DFT results

Cs₂MgCl₄ [I4/mmm], temperature: 300; Boltzmann equation in PET-MAD, on a structure that the potential relaxed and DFT didn't; share of the lattice thermal conductivity that is tunnelling between modes at 300 K by the Boltzmann equation in a learned potential: 12.99 %; share of the heat-carrying phonons' scattering that is by four-phonon collisions at 300 K by the Boltzmann equation in a learned potential: 13.6 %; free path beyond which half of the heat is carried at 300 K by the Boltzmann equation in a learned potential: 9.0 nm; lattice thermal conductivity along a at 300 K by the Boltzmann equation in a learned potential: 1.29 W/(m K); lattice thermal conductivity along b at 300 K by the Boltzmann equation in a learned potential: 1.29 W/(m K); lattice thermal conductivity along c at 300 K by the Boltzmann equation in a learned potential: 0.65 W/(m K)